Calculated properties

Within HSE06, Ba2LaSbO6 (space group C2/m) is found to have a computed energy gap of 5.80 eV. TiMoS3 (space group P21/m) was studied in HSE06, where its computed energy gap equals 0.00 eV. Within HSE06, W2Sn2SSe7 (space group P3m1) is found to have a computed energy gap of 0.00 eV. C$_6$H$_{16}$N$_2$O$_7$P$_2$Zn (space group P-1) was studied in HSE06, where its computed energy gap equals 6.84 eV. Within TPSS, Cd4Hf3SnO12 (space group P-1) (+3% uniaxial strain along [001]) is found to have a computed energy gap of 2.17 eV. the Sc-Ti-Mn compound ScTi$_3$Mn$_4$ (space group Im-3m) (spin-unpolarized) was studied in r2SCAN, where its computed energy gap equals 0.00 eV. Within r2SCAN, the (101) surface of Cu8Si (space group I4/mmm) (13.1 Å film) is found to have a computed energy gap of 0.00 eV. Na3Ca2RhO6 (space group C2/m) was studied in HSE06, where its computed energy gap equals 1.76 eV.